[r²SCAN with HSE06 band edges] Ca2NbN3 (C2/c), N vacancy, site 8f at 0.14 0.44 0.06 (remark: further charges may be stable): triple donor level (3+/2+) below Ec = 1.66 eV
[r2SCAN] AlZn₃Sc₂ (P6₃/mmc, No. 194): g(EF) = 0.67 per eV per atom
[r²SCAN shifted to the HSE06 gap] Y₂CSe (R3m, No. 160): computed optical absorption onset relative to Eg = 0.12 eV, threshold energy for direct absorption of 10 per micrometer = 1.43 eV, direct absorption coefficient at 589 nm = 22 per μm, photovoltaic efficiency limit of a 0.5 μm film from direct optical transitions = 27.5 %
[PBEsol] Hg₄SSe₂Te (P2/m, No. 10): V/N = 23.4 Å^3/atom
[r²SCAN+U] Cr₂ScBaO₈ (P-3m1, No. 164): free-carrier plasma energy without interband screening = 0.82 eV, lowest plasmon energy ħω_pl = 0.81 eV, transparency window width above the plasmon energy = 1.93 eV, solar absorptance at zero transmittance = 85 %, visible transmittance T_vis at a film thickness of 10 nm = 93 %, ⟨ε2^inter⟩ (800–2500 nm) = 0.88
[PET-OMAD-S (machine-learned potential)] Rh3Pt5 (C2), neutral Rh-on-Pt antisite (next to 4 Pt and 8 Rh), 32-atom cell, Pt-rich: defect formation energy = 0.05 eV
[r2SCAN] CuZrSc (C2/m, No. 12): computed band gap Eg = 0.00 eV
[r²SCAN+U+rVV10] Tl2MoBr4Cl2 (C2/m): number of 6s electrons per thallium atom in filled states = 2.0, DOS-weighted average of E − E_VBM over occupied Tl 6s states = -3.43 eV, number of 6p electrons per thallium atom in filled states = 0.8, number of 4d electrons per molybdenum atom in filled states = 4.5, DOS-weighted average of E − E_VBM over occupied Mo 4d states = -3.36 eV, number of 4p electrons per bromine atom in filled states = 5.3
[PBEsol + SOC] Ti₃ZrSb₂P₂ (P3m1, No. 156): intraband plasma frequency Ωp = 2.1 eV, rms electron speed at EF = 0.31 ×10⁶ m/s, electron–phonon coupling-weighted log-average phonon energy ħω_log = 23 meV, coupling-weighted RMS phonon energy = 29 meV, Eliashberg function moment 2∫ω α²F(ω) dω = 110 meV², energy below which phonons contribute 50% of the EPC constant λ = 26 meV
[r²SCAN+rVV10] Ti2NbSe6 (C2/m): σ_abs/V for a small spherical nanoparticle in water at λ = 400–700 nm = 16 μm²/μm³, σ_abs/V for a small spherical nanoparticle in water at λ = 700–1350 nm = 5.9 μm²/μm³
[r2SCAN] Mg₄B₆O₁₂Se (I-43m, No. 217): static εr = 8.2
[r²SCAN+rVV10] Ag₂RbCs₃As₂ (Pm, No. 6): formation enthalpy = -0.48 eV/atom
[r²SCAN with HSE06's shift] Ge–Si–Se glass (44 at.% Ge, 16 at.% Si and 40 at.% Se) (remark: a learned potential made the glass): real part of the refractive index at 1550 nm = 3.538
[r2SCAN] PdCaBa₃O₆(02-21) slab (R-3c, No. 167), O termination above BaCa, from the bulk band edges: E_vac − E_VBM = 4.28 eV
[r2SCAN] Au₄AgPd₄ (I4/mmm, No. 139): g(EF) = 0.46 per eV per atom
[RPBE] Lu2ScNiC4 (Immm), (001) surface: DFT (RPBE) adsorption energy for O* = -1.777 eV